Formula; Symmetry; Theory; Cell volume V (16 atoms) [Å³]; Volume per atom [Å³]
TiAu6Sn; C2/m, monoclinic; r2SCAN; 288.2; 18.01